First-principles data

r²SCAN shifted to the HSE06 gap predicts that In2O3 in R-3 has a calculated absorption onset energy minus bandgap of 0.44 eV, a direct optical absorption onset E_onset at 10 μm⁻¹ of 3.89 eV, an α_direct at λ = 589 nm of 0.00 per μm and an ideal solar cell efficiency for a 0.5 μm thick absorber with direct absorption only of 3.4 %.